Simulation summary

AgSi3 in P63/mmc / DFT-PBEsol / unit cell volume (Z = 2) 125.1 Å³